DFT results

Task: estimate the r2SCAN+rVV10 result for PbPuBr<sub>6</sub> in No. 12.
Answer: electron effective mass along [10−1] 1.6 m0 and electron effective mass along [101] 9.4 m0

Task: estimate the DFT (r2SCAN) result for Ba<sub>2</sub>YAlO<sub>5</sub> in No. 14.
Answer: effective electron mass at 7° to the a direction 0.45 m0, conduction-band effective mass along b 0.78 m0 and effective electron mass at 7° to the ab-plane normal 0.84 m0

Q: What does r2SCAN+rVV10 give for Hg<sub>2</sub>ZnF<sub>8</sub> in No. 2?
A: The conduction-band effective mass 12° off the ac-plane normal is 1.3 m0, the electron mass 10° off the c-axis is 2.2 m0 and the electron effective mass perpendicular to the bc plane is 44 m0.

Q: What does DFT (r2SCAN) give for SrSn(PO<sub>4</sub>)<sub>2</sub> in No. 15?
A: The conduction-band effective mass along b is 0.52 m0, the effective electron mass at 12° to the ab-plane normal is 0.77 m0 and the effective electron mass at 12° to the a direction is 0.83 m0.

Task: estimate the DFT (r2SCAN) result for Np4PuS10 in I4/m.
Answer: ab-plane effective electron mass 9.2 m0 and conduction-band effective mass along c 4.7 m0

Task: estimate the DFT (r2SCAN) result for Ca<sub>2</sub>H<sub>3</sub>B<sub>5</sub>O<sub>11</sub> in No. 5.
Answer: effective electron mass at 23° to the ab-plane normal 0.57 m0, conduction-band effective mass along b 0.60 m0 and electron m* at 4° relative to [10−1] 0.69 m0

Task: estimate the DFT (r2SCAN) result for K<sub>2</sub>MgMo<sub>2</sub>O<sub>8</sub>·2H<sub>2</sub>O in No. 2.
Answer: electron m* at 9° relative to [110] 2.5 m0, electron m* at 7° relative to [1−10] 3.5 m0 and effective electron mass at 9° to the ab-plane normal 13 m0

Task: estimate the r2SCAN+rVV10 result for Tl<sub>3</sub>NpSb<sub>3</sub>S<sub>8</sub> in No. 166.
Answer: ab-plane effective electron mass 0.21 m0 and conduction-band effective mass along c 0.22 m0